{"formula": "Ni9Cu2Ag", "sg": "C2/m, #12", "xc": "DFT-HSE06", "remark": "doubtful", "unit-cell volume [Å³]": 286.6, "number of atoms in the cell": 24, "volume per atom [Å³]": 11.94}